Mn2FeGe (space group F-43m); r2SCAN; calculated band gap: 0.00 eV
C15H17AgN2O2S (space group P-1); HSE06; calculated band gap: 4.00 eV